Calculated properties

compound	space group	functional	enthalpy of formation [eV/atom]
Sc5MgPd4	P4/mmm	r²SCAN	-0.7
In₃SbSe₂	I4/mmm, no. 139	r2SCAN+rVV10	-0.4
CaLu₂O₄	Fd3̄m, no. 227	r²SCAN	-3.6
Pb₂Sn₂S₃Se	Cm, no. 8	HSE	-0.5
HgZn₄Se₃Te₂	R3m, no. 160	N12	-0.4
La₄Si₃	I4̄3d, no. 220	r2SCAN+rVV10	-0.8
delafossite CoPdO₂	R3̄m, no. 166	PBE0	-1.1
LaMn2Pt3	P6/mmm	r²SCAN	-0.8